Calculated properties

Task: estimate the HSE06+SOC result for holes in Ca3Si3O8(OH)2 (space group P-1) (remark: The holes are so heavy that they may hop rather than move in bands, which the calculation assumes).
Answer: maximum power factor per unit relaxation time (PF/τ) at room temperature 4.4 ×10¹⁰ W/(m K² s) and maximum power factor per unit relaxation time (PF/τ) at 600 K 4.4 ×10¹⁰ W/(m K² s)

Task: estimate the DFT-r2SCAN result for rhombohedral Sc₂MgHf₂ (space group R-3m).
Answer: density of states at the Fermi energy including spin-orbit interaction 0.86 per eV per atom and atomization energy per atom with SOC 4.32 eV/atom